Calculations on YRhBi₂ (space group P4/nmm) with r2SCAN+rVV10 yield a ΔE_f of -0.64 eV atom⁻¹.
With r²SCAN, we obtain for Cu₄Ga₃AlSe₈ (space group P1) a ΔE_f of -0.62 eV atom⁻¹.